Simulation summary

formula & space group & functional & result \\
\hline
SrGeO3 & P212121, no. 19 & DFT-r2SCAN & magnitude of the Ge quadrupole coupling constant 62.5 MHz; highest Ge NQR frequency 9.75 MHz \\
CsLiTlCl3 & P21/m, no. 11 & r2SCAN+rVV10 & magnitude of the Li quadrupole coupling constant 0.073 MHz; highest Li NQR frequency 0.040 MHz; zz component of the Tl electric-field-gradient tensor in its principal axis system -5.90 ×10²¹ V/m²; η of the EFG at Tl 0.44 \\